| formula | symmetry | method | result |
|---|---|---|---|
| Y2InAs | Cmcm | r²SCAN+rVV10 | As quadrupolar coupling constant CQ (absolute value) 47.6 MHz; highest NQR transition frequency for As 23.8 MHz |
| Sc2Co5B4 | Fmmm | r2SCAN meta-GGA | B quadrupolar coupling constant CQ (absolute value) 0.907 MHz; highest NQR transition frequency for B 0.493 MHz |
| KGdZnSe3 | #63 | r²SCAN+rVV10 | Gd quadrupolar coupling constant CQ (absolute value) 234 MHz; highest NQR transition frequency for Gd 118 MHz; Vzz(Zn) -3.81 ×10²¹ V/m²; EFG asymmetry parameter η at the Zn site 0.32; Zn quadrupolar coupling constant CQ (absolute value) 11.3 MHz; highest NQR transition frequency for Zn 3.31 MHz |
| Rb2MnPo2S6 | P63/mcm | r²SCAN+rVV10 | Mn quadrupolar coupling constant CQ (absolute value) 1.48 MHz; highest NQR transition frequency for Mn 0.444 MHz; Vzz(Po) -5.23 ×10²¹ V/m²; EFG asymmetry parameter η at the Po site 0.00; Vzz(S) -8.28 ×10²¹ V/m²; EFG asymmetry parameter η at the S site 0.05 |
| IrCuZn | P3m1 | r2SCAN meta-GGA | Zn quadrupolar coupling constant CQ (absolute value) 18.7 MHz; highest NQR transition frequency for Zn 5.62 MHz |
| RbKP3 | Fmmm | r²SCAN+rVV10 | K quadrupolar coupling constant CQ (absolute value) 1.98 MHz; highest NQR transition frequency for K 1.02 MHz |
| Sr2Cu3GaAl4 | P-4m2 | r2SCAN meta-GGA | Ga quadrupolar coupling constant CQ (absolute value) 18.4 MHz; highest NQR transition frequency for Ga 9.22 MHz |
| HfZrPd4Ga2 | #187 | r2SCAN meta-GGA | Zr quadrupolar coupling constant CQ (absolute value) 26.4 MHz; highest NQR transition frequency for Zr 7.91 MHz; Vzz(Ga) 11.4 ×10²¹ V/m²; EFG asymmetry parameter η at the Ga site 0.00; Ga quadrupolar coupling constant CQ (absolute value) 47.2 MHz; highest NQR transition frequency for Ga 23.6 MHz |
| MgBr2 | #164 | r²SCAN+rVV10 | Br quadrupolar coupling constant CQ (absolute value) 24.7 MHz; highest NQR transition frequency for Br 12.4 MHz |
| Li6PuO6 | R-3m | r²SCAN+U | O quadrupolar coupling constant CQ (absolute value) 2.35 MHz; highest NQR transition frequency for O 0.652 MHz |
| ZnScCrS4 | #74 | r2SCAN meta-GGA | Sc quadrupolar coupling constant CQ (absolute value) 4.47 MHz; highest NQR transition frequency for Sc 0.860 MHz; Vzz(Cr) -1.16 ×10²¹ V/m²; EFG asymmetry parameter η at the Cr site 0.16; Cr quadrupolar coupling constant CQ (absolute value) 4.22 MHz; highest NQR transition frequency for Cr 2.12 MHz |
| BaMgAgGa2 | #44 | r2SCAN meta-GGA | Mg quadrupolar coupling constant CQ (absolute value) 3.05 MHz; highest NQR transition frequency for Mg 0.873 MHz; Vzz(Ag) 8.84 ×10²¹ V/m²; EFG asymmetry parameter η at the Ag site 0.22 |